compound & symmetry & method & result \\
\hline
CuPd$_4$Sc & C2/m & r²SCAN & number of electrons in occupied 3d states per Sc atom 1.7; occupied Sc 3d band centre relative to E$_F$ -2.74 eV; number of electrons in occupied 4d states per Pd atom 9.4; occupied Pd 4d band centre relative to E$_F$ -2.75 eV; number of electrons in occupied 3d states per Cu atom 9.7; occupied Cu 3d band centre relative to E$_F$ -2.44 eV \\
NbYBa$_2$O$_6$ & I4/m & r²SCAN & number of electrons in occupied 5p states per Ba atom 5.9; occupied Ba 5p band centre relative to the VBM -10.62 eV; number of electrons in occupied 4d states per Y atom 1.3; occupied Y 4d band centre relative to the VBM -2.27 eV; number of electrons in occupied 4d states per Nb atom 2.6; occupied Nb 4d band centre relative to the VBM -3.12 eV \\
C$_{14}$H$_{12}$Cl$_2$N$_2$O & P$\bar{1}$ & r2SCAN+rVV10 & number of electrons in occupied 2p states per N atom 3.2; occupied N 2p band centre relative to the VBM -4.47 eV; number of electrons in occupied 3p states per Cl atom 5.1; occupied Cl 3p band centre relative to the VBM -3.78 eV \\
YbKPS$_4$ & Pnma & r2SCAN+rVV10 & number of electrons in occupied 3p states per K atom 6.0; occupied K 3p band centre relative to the VBM -15.70 eV; number of electrons in occupied 5d states per Yb atom 1.4; number of electrons in occupied 4f states per Yb atom 13.9; occupied Yb 4f band centre relative to the VBM -0.09 eV; number of electrons in occupied 3p states per P atom 2.8 \\
Rh$_4$GaLiO$_8$ & F$\bar{4}$3m & r²SCAN & number of electrons in occupied 2p states per O atom 4.9; occupied O 2p band centre relative to the VBM -4.79 eV \\
Mo2Ru5AlB2 & P4/mbm & r²SCAN & number of electrons in occupied 4d states per Mo atom 4.9; occupied Mo 4d band centre relative to E$_F$ -2.98 eV; number of electrons in occupied 4d states per Ru atom 7.3; occupied Ru 4d band centre relative to E$_F$ -3.23 eV; number of electrons in occupied 3p states per Al atom 2.1; occupied Al 3p band centre relative to E$_F$ -3.77 eV \\
In$_3$MgSr & I$\bar{4}$m2 & r²SCAN & number of electrons in occupied 5s states per In atom 1.2; occupied In 5s band centre relative to E$_F$ -6.08 eV; number of electrons in occupied 5p states per In atom 2.7; occupied In 5p band centre relative to E$_F$ -2.58 eV \\
Mg4Te3Se & R3m & r2SCAN+rVV10 & number of electrons in occupied 5s states per Te atom 1.9; occupied Te 5s band centre relative to the VBM -9.96 eV; number of electrons in occupied 5p states per Te atom 5.3; occupied Te 5p band centre relative to the VBM -1.47 eV; number of electrons in occupied 4p states per Se atom 5.4; occupied Se 4p band centre relative to the VBM -2.09 eV \\
In$_4$Ru$_2$YCa & Amm2 & r²SCAN & number of electrons in occupied 5p states per In atom 2.1; occupied In 5p band centre relative to E$_F$ -2.74 eV \\
In$_3$AgHf$_2$ & P4/mmm & r²SCAN & number of electrons in occupied 5d states per Hf atom 3.1; occupied Hf 5d band centre relative to E$_F$ -1.88 eV; number of electrons in occupied 4d states per Ag atom 9.8; occupied Ag 4d band centre relative to E$_F$ -5.50 eV; number of electrons in occupied 5s states per In atom 1.1; occupied In 5s band centre relative to E$_F$ -6.43 eV \\
PtBaSb & P$\bar{6}$m2 & r2SCAN+rVV10 & number of electrons in occupied 5p states per Ba atom 6.0; occupied Ba 5p band centre relative to E$_F$ -13.24 eV; number of electrons in occupied 5d states per Pt atom 9.3; occupied Pt 5d band centre relative to E$_F$ -2.72 eV; number of electrons in occupied 5s states per Sb atom 1.7; occupied Sb 5s band centre relative to E$_F$ -9.30 eV \\
Ru$_3$UCs$_2$O$_{12}$ & R$\bar{3}$m & r²SCAN & number of electrons in occupied 4d states per Ru atom 5.5; occupied Ru 4d band centre relative to E$_F$ -4.43 eV; number of electrons in occupied 2p states per O atom 4.7; occupied O 2p band centre relative to E$_F$ -3.14 eV \\
Ga$_2$Mn$_3$MoC$_2$ & P3m1 & r²SCAN & number of electrons in occupied 4p states per Ga atom 2.3; occupied Ga 4p band centre relative to E$_F$ -3.96 eV; number of electrons in occupied 2p states per C atom 3.3; occupied C 2p band centre relative to E$_F$ -5.54 eV \\
Ga$_3$Ni$_2$Mg$_2$ & C2/m & r²SCAN & number of electrons in occupied 3d states per Ni atom 9.0; occupied Ni 3d band centre relative to E$_F$ -2.11 eV; number of electrons in occupied 4s states per Ga atom 1.2; occupied Ga 4s band centre relative to E$_F$ -6.85 eV; number of electrons in occupied 4p states per Ga atom 2.7; occupied Ga 4p band centre relative to E$_F$ -3.68 eV \\
GaV$_6$As & Pm$\bar{3}$ & r²SCAN & number of electrons in occupied 3d states per V atom 4.0; occupied V 3d band centre relative to E$_F$ -1.47 eV; number of electrons in occupied 4s states per Ga atom 1.2; occupied Ga 4s band centre relative to E$_F$ -7.36 eV; number of electrons in occupied 4p states per Ga atom 2.8; occupied Ga 4p band centre relative to E$_F$ -2.75 eV \\
Zr$_4$Ge$_3$Si & Pm & r²SCAN & number of electrons in occupied 3p states per Si atom 2.8; occupied Si 3p band centre relative to E$_F$ -3.62 eV \\
Ca$_5$C$_2$Se & Cm & r²SCAN & number of electrons in occupied 2p states per C atom 3.4; number of electrons in occupied 4p states per Se atom 5.4; occupied Se 4p band centre relative to E$_F$ -3.72 eV \\
MoO$_8$P$_2$ & P2$_1$/c & r²SCAN & number of electrons in occupied 4d states per Mo atom 3.4; occupied Mo 4d band centre relative to the VBM -4.75 eV; number of electrons in occupied 3p states per P atom 1.1; occupied P 3p band centre relative to the VBM -5.41 eV; number of electrons in occupied 2p states per O atom 4.9; occupied O 2p band centre relative to the VBM -3.04 eV \\
Cr$_2$BiGeO$_8$ & Cmmm & r2SCAN+U & number of electrons in occupied 4s states per Ge atom 0.6; occupied Ge 4s band centre relative to E$_F$ -8.61 eV; number of electrons in occupied 4p states per Ge atom 0.9; occupied Ge 4p band centre relative to E$_F$ -5.64 eV; number of electrons in occupied 2p states per O atom 4.9; occupied O 2p band centre relative to E$_F$ -3.60 eV \\
L12 Mn$_3$Sb & - & r²SCAN & number of electrons in occupied 3d states per Mn atom 5.7; occupied Mn 3d band centre relative to E$_F$ -3.01 eV; number of electrons in occupied 5s states per Sb atom 1.7; occupied Sb 5s band centre relative to E$_F$ -10.61 eV; number of electrons in occupied 5p states per Sb atom 4.1; occupied Sb 5p band centre relative to E$_F$ -4.40 eV \\
AlLiRb$_2$Sb$_2$ & Ibam & r2SCAN+rVV10 & number of electrons in occupied 4p states per Rb atom 6.0; occupied Rb 4p band centre relative to the VBM -11.95 eV; number of electrons in occupied 3p states per Al atom 2.0; number of electrons in occupied 5s states per Sb atom 1.6; occupied Sb 5s band centre relative to the VBM -8.38 eV; number of electrons in occupied 5p states per Sb atom 4.3 \\
Cu$_4$PdLa & P$\bar{6}$m2 & r²SCAN & number of electrons in occupied 3d states per Cu atom 9.7; occupied Cu 3d band centre relative to E$_F$ -3.13 eV \\
RhCo$_3$Sc$_2$ & P6$_3$/mmc & r²SCAN & number of electrons in occupied 3d states per Sc atom 1.9; occupied Sc 3d band centre relative to E$_F$ -2.25 eV; number of electrons in occupied 3d states per Co atom 7.8; occupied Co 3d band centre relative to E$_F$ -2.46 eV; number of electrons in occupied 4d states per Rh atom 8.4; occupied Rh 4d band centre relative to E$_F$ -2.97 eV \\
LiFeSeO$_4$Cl & P2$_1$/m & r2SCAN+U & number of electrons in occupied 3d states per Fe atom 6.2; occupied Fe 3d band centre relative to the VBM -3.29 eV; number of electrons in occupied 4p states per Se atom 1.4; occupied Se 4p band centre relative to the VBM -7.16 eV; number of electrons in occupied 3p states per Cl atom 5.7; occupied Cl 3p band centre relative to the VBM -2.69 eV \\
KVO(PO4) & Pna21 & r2SCAN+U & number of electrons in occupied 2p states per O atom 5.0; occupied O 2p band centre relative to the VBM -3.91 eV \\
UNa$_2$Po$_3$ & C2/m & r2SCAN+rVV10 & number of electrons in occupied 6d states per U atom 2.3; occupied U 6d band centre relative to E$_F$ -2.89 eV; number of electrons in occupied 5f states per U atom 2.9; occupied U 5f band centre relative to E$_F$ -0.74 eV; number of electrons in occupied 6p states per Po atom 4.6; occupied Po 6p band centre relative to E$_F$ -1.92 eV \\
Ba$_7$AsS$_5$ & Cmcm & r2SCAN+rVV10 & number of electrons in occupied 5p states per Ba atom 6.0; occupied Ba 5p band centre relative to E$_F$ -14.21 eV; number of electrons in occupied 4s states per As atom 1.8; occupied As 4s band centre relative to E$_F$ -9.70 eV; number of electrons in occupied 4p states per As atom 4.9; occupied As 4p band centre relative to E$_F$ -1.74 eV \\
LaAg & Pnma & r²SCAN & number of electrons in occupied 5d states per La atom 2.3; occupied La 5d band centre relative to E$_F$ -1.56 eV; number of electrons in occupied 4f states per La atom 0.1; occupied La 4f band centre relative to E$_F$ -1.70 eV; number of electrons in occupied 4d states per Ag atom 9.7; occupied Ag 4d band centre relative to E$_F$ -5.29 eV \\
TiZrPb$_2$O$_6$ & Pm & r²SCAN & number of electrons in occupied 6s states per Pb atom 1.8; occupied Pb 6s band centre relative to the VBM -5.65 eV; number of electrons in occupied 6p states per Pb atom 0.9; occupied Pb 6p band centre relative to the VBM -3.23 eV; number of electrons in occupied 4d states per Zr atom 1.8; occupied Zr 4d band centre relative to the VBM -3.53 eV \\
HgKPS$_4$ & P2$_1$/m & r2SCAN+rVV10 & number of electrons in occupied 3p states per K atom 6.0; occupied K 3p band centre relative to the VBM -13.23 eV; number of electrons in occupied 5d states per Hg atom 9.9; occupied Hg 5d band centre relative to the VBM -6.27 eV; number of electrons in occupied 3p states per P atom 2.8; number of electrons in occupied 3p states per S atom 4.7 \\
Hf2Ir5Ge & Pbam & r²SCAN & number of electrons in occupied 5d states per Hf atom 3.0; occupied Hf 5d band centre relative to E$_F$ -3.96 eV; number of electrons in occupied 5d states per Ir atom 8.0; occupied Ir 5d band centre relative to E$_F$ -3.38 eV; number of electrons in occupied 4s states per Ge atom 1.3; occupied Ge 4s band centre relative to E$_F$ -10.23 eV \\
LaZn2Sn2 & Cmcm & r²SCAN & number of electrons in occupied 5d states per La atom 2.5; occupied La 5d band centre relative to E$_F$ -2.14 eV; number of electrons in occupied 4f states per La atom 0.2; occupied La 4f band centre relative to E$_F$ -1.40 eV; number of electrons in occupied 3d states per Zn atom 10; occupied Zn 3d band centre relative to E$_F$ -7.82 eV \\